SrCaGe(001) (Pnma) on top of RbTbSe2(11-20) (R-3m) was studied in r2SCAN+rVV10, where its work per unit area to separate the interface into two free surfaces equals 0.67 J m⁻², its shortest interatomic distance across the interface equals 2.97 Å and its dipole potential step across the interface equals -0.04 eV.